{"compound": "Pt8Te", "space_group": "I4/mmm", "method": "DFT-r2SCAN", "absorptive part of the interband relative permittivity at 3 eV": 14, "absorptive part of the interband relative permittivity at 5 eV": 6.0}